Computed values

| Crystal | Space group | System | Functional | Remark | Result | observed |
|---|---|---|---|---|---|---|
| LiBeAs | F-43m | (111) surface | r2SCAN | may be polar | surface energy γ 0.63 J m⁻² | - |
| GaCaB₃O₇ | No. 67 | - | r2SCAN+SOC | - | valence-band spin splitting Δ_v 0.00 meV; coefficient α of the SOC-induced valence-band spin splitting 0.00 eV Å; conduction-electron spin splitting 0.00 meV; CB spin-splitting coefficient α 0.00 eV Å | - |
| P6₃/mmc TiSe(10-10) on a Fm-3m TiN(100) substrate | - | - | r2SCAN+rVV10 | - | work of separation (WoS) 0.798 J m⁻²; shortest interatomic distance across the interface 2.72 Å; contact potential difference Φ(TiSe) − Φ(TiN) 1.11 eV | - |
| Cu₈PdCa₃ | No. 160 | - | r2SCAN | - | density of electronic states at ε_F 0.40 per eV per atom | - |
| Ti3Mn5P4 | Pm | - | r2SCAN | - | plasma energy 2.01 eV; rms electron group velocity at E_F 1.98 ×10⁵ m/s; ρ_0 × λ 26.0 ×10⁻¹⁶ Ω m²; minimum plasma frequency 1.77 eV; ω_p,max 2.33 eV; resistivity–mean free path product along the best axis 19.8 ×10⁻¹⁶ Ω m² | - |
| α-tin selenide | - | interstitial H atom | r2SCAN+rVV10 with HSE06 band edges | - | (+/−) level relative to the valence band maximum 0.92 eV; (+/−) level's depth below the conduction band minimum 0.12 eV | - |
| ZrTiMoCu | F-43m | - | r2SCAN | - | mean Zr Bader volume 14.4 Å³; mean Ti Bader volume 11.2 Å³; mean Mo Bader volume 23.1 Å³; mean Cu Bader volume 16.9 Å³ | - |
| ordered Mg₀.₂₅Hg₀.₂₅Cd₀.₅S | No. 121 | interstitial H atom | HSE06 | - | (+/0) level relative to the valence band maximum 2.19 eV; (+/0) level's depth below the conduction band minimum 0.03 eV | - |
| Mo₃TiB₄ | No. 38 | - | r2SCAN | - | real dielectric function ε_1(633 nm) -0.04; imaginary part of the dielectric function at 633 nm 23 | - |
| Fm-3m YSe(100) on a Fm-3m AgBr(100) substrate | - | - | r2SCAN+rVV10 | - | shortest interatomic distance across the interface 2.87 Å; interface dipole potential -1.16 eV | - |
| WHgAsPSe₂ | No. 156 | - | r2SCAN+rVV10 | - | D_calc 7.98 g/cc; cohesion energy 3.79 eV atom⁻¹ | - |
| VZrSr₂O₆ | No. 62 | - | r2SCAN+U | - | size of the Zr NMR quadrupolar coupling C_Q 9.92 MHz; highest Zr NQR frequency 2.69 MHz; main component V_zz of the EFG tensor at V 4.43 ×10²¹ V/m²; EFG asymmetry parameter η at the V site 0.18; size of the V NMR quadrupolar coupling C_Q 5.57 MHz; highest V NQR frequency 1.19 MHz | - |
| GaFeNb | No. 74 | - | r2SCAN | metallic, and in good metals electrons carry most of the heat | bulk/shear modulus ratio 1.54; longitudinal sound velocity v_L 6.01 km/s; transverse acoustic velocity 3.54 km/s; average acoustic velocity 3.93 km/s; θ_D 480 K; minimum lattice thermal conductivity κ_min 1.2 W m⁻¹ K⁻¹ | - |
| MgGeF₄ | No. 5 | - | r2SCAN and r2SCAN+rVV10 | signs depend on the cell's orientation | clamped-ion electro-optic coefficient r61 0.20 pm/V; clamped-ion electro-optic coefficient r41 -0.14 pm/V; clamped-ion electro-optic coefficient r43 -0.08 pm/V; clamped-ion electro-optic coefficient r52 -0.15 pm/V; clamped-ion electro-optic coefficient r22 0.73 pm/V; clamped-ion electro-optic coefficient r12 0.21 pm/V | - |
| a-Si₀.₅₁Al₀.₄₉O₀.₇₅N₀.₆₇ | - | - | r2SCAN with HSE06's shift | a learned potential made the glass | calculated optical band gap (Tauc) 5.332 eV; n at 633 nm 1.818 | - |
| hafnium oxysulfide | No. 198 | F on the S site | r2SCAN with HSE06 band edges | - | (+/0) level relative to the valence band maximum 3.96 eV; (+/0) level's depth below the conduction band minimum 0.05 eV | - |
| Sc₈CdS₄ | No. 87 | - | r2SCAN | - | shear modulus of elasticity 43 GPa; modulus of elasticity in tension 110 GPa | - |
| TiFr₂H₆ | No. 164 | - | RS-DDH | - | calculated VBM–CBM gap 3.80 eV | - |
| Ga₃PdSc₄ | No. 123 | neutral Sc monovacancy (14-fold site), 32-atom host supercell, chemical potentials taken from the elemental phases | PBEsol | - | ΔE_f 2.03 eV | - |
| V₃O₂F₅ | No. 71 | - | r2SCAN+U | - | C11 111 GPa; C12 17.1 GPa; C13 21.2 GPa; C22 148 GPa; C23 59.9 GPa; C33 71.1 GPa | - |
| BaSb₂Al₂O₇ | No. 155 | - | r2SCAN | - | V/N 17.2 A^3/atom | - |
| SnCo₂Sc | No. 225 | ε_biax = +3% in the (001) plane, all other strains zero | LDA (VWN) | - | net magnetization 0.26 μ_B/atom | unstrained SnCo2Sc (Fm-3m): saturation moment per atom = 0.255 μB (at 4.2 or 5 K) |
| In₃AsP₂ | No. 9 | Ge on the P site, 4a position (0.38, 0.25, 0.63), optimal growth conditions for forming this defect | r2SCAN+rVV10 with HSE06 band edges | - | charge-state 0 formation energy (E_F at the VB maximum) 1.16 eV; charge-state -1 formation energy (E_F at the VB maximum) 1.19 eV | - |
| Al₂GaSb₃ | No. 9 | native Al interstitial | r2SCAN+rVV10 with HSE06 band edges | further charges may be stable | (+/0) level relative to the valence band maximum 1.57 eV; (+/0) level's depth below the conduction band minimum 0.02 eV | - |